At the r2SCAN meta-GGA level, YIn₇P₈ (No. 123) (distant pair) shows a closest separation of the Y atom pair of 5.557 Å.